HSE06 hybrid DFT predicts that HgLi₂SiSe₂Te₂ [Fmm2] (sheared by +3.6% between the [010] and [100] axes) has a computed direct gap Eg,dir of 1.357 eV, an E_strain of 1.048 meV/atom and a shearing stress of 0.343 GPa.